First-principles data

CaTiSn(PO4)3 [R3c] | r2SCAN+U | number of 3d electrons per titanium atom in filled states 2.1 | mean energy of the filled titanium 3d states measured from the valence band edge -3.46 eV | number of 5s electrons per tin atom in filled states 0.6 | mean energy of the filled tin 5s states measured from the valence band edge -11.08 eV | number of 5p electrons per tin atom in filled states 0.9 | mean energy of the filled tin 5p states measured from the valence band edge -8.45 eV
Rb2NaBAs2 [C2/m] | r2SCAN+rVV10 | number of 4p electrons per rubidium atom in filled states 6.0 | mean energy of the filled rubidium 4p states measured from the valence band edge -11.62 eV | number of 2p electrons per boron atom in filled states 2.5 | number of 4s electrons per arsenic atom in filled states 1.6 | mean energy of the filled arsenic 4s states measured from the valence band edge -9.79 eV | number of 4p electrons per arsenic atom in filled states 4.2
SrRh [Cmcm] | DFT (r2SCAN) | number of 4d electrons per rhodium atom in filled states 8.6 | occupied Rh 4d band center relative to the Fermi level -2.15 eV
Sc2Mn4Al3C3 [C2/c] | DFT (r2SCAN) | number of 2p electrons per carbon atom in filled states 3.4 | occupied C 2p band center relative to the Fermi level -4.37 eV
Y3CrAl3Si2 [P-62m] | DFT (r2SCAN) | number of 4d electrons per yttrium atom in filled states 2.2 | occupied Y 4d band center relative to the Fermi level -2.58 eV | number of 3d electrons per chromium atom in filled states 5.1 | occupied Cr 3d band center relative to the Fermi level -2.22 eV | number of 3p electrons per aluminum atom in filled states 2.2 | occupied Al 3p band center relative to the Fermi level -3.30 eV
TlNiAu2O6 [C2/c] | r2SCAN+U | number of 6s electrons per thallium atom in filled states 0.9 | mean energy of the filled thallium 6s states measured from the valence band edge -5.47 eV | number of 6p electrons per thallium atom in filled states 0.7 | mean energy of the filled thallium 6p states measured from the valence band edge -3.83 eV | number of 3d electrons per nickel atom in filled states 8.1 | mean energy of the filled nickel 3d states measured from the valence band edge -3.69 eV
TiTa4Se8 [P6_3/mmc] | DFT (r2SCAN) | number of 3d electrons per titanium atom in filled states 2.8 | occupied Ti 3d band center relative to the Fermi level -2.32 eV | number of 5d electrons per tantalum atom in filled states 4.0 | occupied Ta 5d band center relative to the Fermi level -2.88 eV | number of 4p electrons per selenium atom in filled states 4.4 | occupied Se 4p band center relative to the Fermi level -3.80 eV
La4Ir2Se [R-3m] | r2SCAN+rVV10 | number of 5d electrons per lanthanum atom in filled states 2.0 | occupied La 5d band center relative to the Fermi level -2.53 eV | number of 4f electrons per lanthanum atom in filled states 0.2 | occupied La 4f band center relative to the Fermi level -2.33 eV | number of 5d electrons per iridium atom in filled states 8.0 | occupied Ir 5d band center relative to the Fermi level -2.64 eV